Calculated properties

MACE-MPA-0+D3(BJ) (machine-learned potential) gives AgHgS (space group Ima2, #46) (remark: without LO-TO splitting) a highest Γ-point phonon frequency of 377 1/cm.

HSE06 predicts that Hf2ZrSiSe8 (space group P-42m) has a calculated bandgap of 0.99 eV.

r²SCAN with HSE06 band edges predicts that Zn vacancy in LaZn3As3 (space group Pnma) (site 4c at 0.43 0.25 0.96, in the growth that favours it most) has a midgap formation energy of 0.68 eV.

r²SCAN+rVV10 predicts that Sr2MgAg3Sb4 (space group P-4m2) has a real part of the relative permittivity at 633 nm of 13 and an optical dielectric constant (imaginary part, 633 nm) of 7.3.

HSE06 predicts that the random-alloy phase of MgGe₀.₇₅Si₀.₂₅P₂ (space group I4̄2d, #122) has a separation between the VBM and the conduction-band edge close to wave vector (0.1, 0, 1) of 2.25 eV.

r2SCAN predicts that fcc Nd has a number of electrons outside the atoms per formula unit of 0.03.

PBEsol predicts that V₈C₇ (space group P4₃32, #212) has a formation energy per atom of -0.63 eV/atom.

r2SCAN gives ZnAuO₂ (space group P1̄, #2) an average electron effective mass of 0.44 m_e.